First-principles data

Formula	Symmetry	Case	Theory	Remark	Result
Mg2Sc2Cu	I4/mmm	-	r2SCAN	-	formation enthalpy -0.1 eV/atom
Tl(IO3)3 (thallium(III) iodate)	R-3	-	r2SCAN+rVV10	-	shear elastic modulus 16.3 GPa; elastic modulus (E) 43.0 GPa; Poisson ratio (ν) 0.32; density 6.13 g/cm³; bulk modulus 38.1 GPa; universal elastic anisotropy (AU) 2.1
TlGeI3	Pnma	-	r2SCAN and r2SCAN+rVV10	-	ε_inf 7.28; ionic contribution to the dielectric constant 36.6; refractive index (RI) 2.70; birefringence magnitude 0.144; below-gap reflectance 0.211; electronic polarizability volume 29.0 Å³ per formula unit
K2Mg3SiP4	C222	-	r2SCAN	-	density 2.07 g/cm³; energy relative to competing phases 29 meV/atom; crystal binding energy relative to isolated atoms 3.19 eV/atom
Ta-W compound TaW4	R-3m	+2% biaxial strain in the (11-20) plane, other dimensions held	PBEsol	-	lowest zone-center optical phonon frequency (negative if imaginary) 152.7 cm⁻¹
Ti3GeO8	C222	point defect Ti(i)	DD-RSH-CAM	-	(+4/+3) charge transition level above the VBM 3.92 eV; (+4/+3) charge transition level below the CBM 1.16 eV; (+3/+2) charge transition level above the VBM 4.49 eV; (+3/+2) charge transition level below the CBM 0.59 eV
Ba3Fe2TeO9	P63mc	-	r2SCAN+U and HSE06	-	wavenumber of the highest-lying longitudinal polar phonon 742 cm⁻¹
yttrium rhodium oxide (YRhO3)	Pnma	(001) surface plane	r2SCAN	may be polar	surface energy per unit area 2.1 J m⁻²
In2Ga3Al3P8	P3m1	-	PBEsol	-	formation enthalpy -0.4 eV/atom
V5S8 (pentavanadium octasulfide)	P-1	-	r2SCAN	-	nearest-neighbour V–S distance 2.24 Å
HoAl3	R-3m	-	r2SCAN	-	ρλ along the worst axis 23.0 ×10⁻¹⁶ Ω m²
Na2Se(110) covered by BaSe(100)	-	-	r2SCAN+rVV10 with HSE06 band edges	-	hole barrier from BaSe into Na2Se 0.0666 eV; electron barrier from Na2Se into BaSe -0.213 eV
InAl3AsSb3	Pm	-	SCAN0	-	volume per atom 28 A^3/atom
ZnO(000-1) contacted by Ca5Au2	-	-	r2SCAN	-	interface energy E_int -2.94 J m⁻²
Li2GeV2O8	P-4	-	HSE06	-	theoretical bandgap energy 4.9 eV
HfW2O8 (hafnium tungstate)	C2/c	-	HSE06	-	formation enthalpy -2.5 eV/atom
NaYTe4O10	P42/nbc	-	r2SCAN	-	mean Bader atomic volume of sodium 7.8 Å3; mean Bader atomic volume of yttrium 11.8 Å3; mean Bader atomic volume of tellurium 21.0 Å3; mean Bader atomic volume of oxygen 15.5 Å3
LaO(NO3) (lanthanum oxynitrate)	Pmmn	-	r2SCAN	-	La-site Vzz 12.8 ×10²¹ V/m²; η of the EFG at La 0.73; magnitude of e²qQ/h at the La site 63.6 MHz; highest nuclear quadrupole resonance frequency of lanthanum 12.9 MHz; N-site Vzz -0.61 ×10²¹ V/m²; η of the EFG at N 0.59
Sc-Ag-Ga compound Sc2AgGa	Fm-3m	-	r2SCAN	-	volume per atom 19 A^3/atom
PtGe(001) contact to AlAs(100)	-	-	r2SCAN+rVV10 with HSE06 band edges	this method failed a lab check: a barrier's change between two metals on one substrate	n-type SBH 0.96 eV; p-type SBH 1.02 eV
La3CmO7	Cmcm	-	r2SCAN	-	Cm spin moment magnitude (with SOC) 4.77 μ_B; total ms (with SOC) 4.82 μB per formula unit
C16H9ClF3N3O2	Pc	-	r2SCAN+SOC	-	valence-band spin splitting 0.00 meV; SOC-induced conduction-band spin splitting 0.00 meV
K2ZrGe2O7	C2/c	point defect Al(Ge)	r2SCAN with HSE06 band edges	further charges may be stable	emission FWHM at room temperature for electron capture in charge state 0 0.78 eV
CsCuMnCl5	C2/c	-	HSE06	-	max. abs. magnetic moment per Mn atom (within atomic spheres) 4.42 μ_B; max. abs. magnetic moment per Cu atom (within atomic spheres) 0.66 μ_B
yttrium iron carbide (Y2Fe2C3)	C2/m	-	r2SCAN	-	nearest-neighbour Fe–C distance 1.79 Å; nearest-neighbour Y–C distance 2.43 Å
Ga2AsP(001) contacted by Zr5Ge3	-	-	r2SCAN	-	interface energy E_int 0.24 J m⁻²
yttrium gallium nitride (YGaN2)	P3m1	-	LDA	-	volume per atom 14 A^3/atom
BaSe2 (barium diselenide)	C2/c	electron carriers	r2SCAN+SOC	The undoped crystal's own electrons and holes change the coefficient by 10 μV/K or more up to 10¹⁸ per cm³ at 900 K, and the second set's often at heavier doping and lower temperature too. Those values hang on the gap, and on giving electrons and holes the same relaxation time. r2SCAN usually makes a gap too narrow. HSE06 gives these bands a gap of 1.58 eV	S at carrier concentration 1e+18 cm⁻³ and T = 300 K -611 uV/K; S at carrier concentration 1e+19 cm⁻³ and T = 300 K -422 uV/K; S at carrier concentration 1e+20 cm⁻³ and T = 300 K -254 uV/K; S at carrier concentration 1e+21 cm⁻³ and T = 300 K -79 uV/K
Ir7Rh2	P-31m	-	AM05	-	volume per atom 14 A^3/atom
ZnAlPSe	R3m	point defect V(Se), in the growth that favours it most	r2SCAN with HSE06 band edges	further charges may be stable	formation energy (EF = Eg/2) 2.28 eV
AlGa2NO7	Cm	-	optB88-vdW	-	harmonic average of the effective mass of holes over crystal directions 2.710 mₑ
zirconium iron boride (ZrFeB4)	Cmmm	-	r2SCAN	-	elastic modulus c11 616 GPa; elastic modulus c12 94.5 GPa; elastic modulus c13 78.7 GPa; elastic modulus c22 569 GPa; elastic modulus c23 75.5 GPa; elastic modulus c33 380 GPa